According to HSE06, a substitutional Nb impurity at the Zr site in Ba₇Zr(BO₃)₆ (space group R3̄, No. 148) has a trap level Et − Ev (0/+1) of 3.05 eV, a trap depth Ec − Et (0/+1) of 2.70 eV, a trap level Et − Ev (−1/0) of 3.99 eV and a trap depth Ec − Et (−1/0) of 1.75 eV.
According to r2SCAN, Sr₇CaPt₂O₁₂ (strontium calcium platinum oxide) (space group R32, No. 155) has a convex hull distance ΔE_hull of 2 meV/atom, an E_coh of 5.26 eV/atom, a crystal density of 6.39 g/cm³ and a formation enthalpy with spin-orbit coupling of -2.531 eV/atom.
At the r2SCAN level, Ti₅WIn₂ intermetallic (space group I4/mmm, No. 139) shows a modulus of rigidity of 61.1 GPa, a Young's modulus (Y) of 158 GPa, a Poisson's ratio of 0.29, a crystal density of 7.63 g/cm³, a hydrostatic bulk modulus of 127 GPa and a universal elastic anisotropy index of 0.29.
According to r2SCAN+U, Y₄MgMn₃O₁₂ (yttrium magnesium manganese oxide) (space group P1̄, No. 2) has a second-order elastic constant C11 of 288 GPa, a second-order elastic constant C12 of 122 GPa, a second-order elastic constant C13 of 124 GPa, a second-order elastic constant C22 of 266 GPa, a second-order elastic constant C23 of 146 GPa and a second-order elastic constant C33 of 266 GPa.